Simulation summary

| compound | symmetry | case | functional | workfunction [eV] |
|---|---|---|---|---|
| (1 0 0) tetragonal Pd5SnAs surface | P4/mmm, no. 123 | terminated by Pd2Sn over Pd3As | r²SCAN | 4.3 |